Simulation summary

BaTiF6 (Fm-3m) by r²SCAN => computed minimum vertical gap between the valence and conduction bands 5.54 eV
double perovskite TiMnLa₂O₆ by r2SCAN+U => computed minimum vertical gap between the valence and conduction bands 2.22 eV
MgTcO3 (R-3) by HSE => computed minimum vertical gap between the valence and conduction bands 3.58 eV
La₄Si₂O₈NF (No. 4) by r²SCAN => computed minimum vertical gap between the valence and conduction bands 3.32 eV